Simulation summary

compound; space group; method; result
LuZrTaO6; P42nm; SevenNet-l3i5 (machine-learned potential); "conventional cell volume 234.9 Å³; number of formula units Z 2; volume per atom 13.05 Å³"
HfSe2; Fm-3m, No. 225; LDA; "unit-cell volume (Z = 4) 263.9 Å³; volume per atom 22.00 Å³"
ScPt9Ga2; P4/mmm, No. 123; r²SCAN; unit-cell volume (Z = 1) 182.5 Å³
Na2CaSb2; P42/mnm, No. 136; r2SCAN+rVV10; unit cell volume (20 atoms) 588.8 Å³
SnGe; F-43m; r²SCAN; "cell volume 230.2 Å³; number of formula units Z 4; volume per atom 28.78 Å³"
Al2Sn2Si2O11; P-1, No. 2; SevenNet-0+D3(BJ) (machine-learned potential); "unit cell volume 246.4 Å³; number of atoms in the cell 17"
BaAu4ZnIn; I-4m2, No. 119; LDA; "conventional cell volume 277.7 Å³; number of atoms in the cell 14"
Cu2RhPt; I4/mmm, No. 139; GGA-PBEsol; "unit cell volume 103.4 Å³; number of atoms in the cell 8"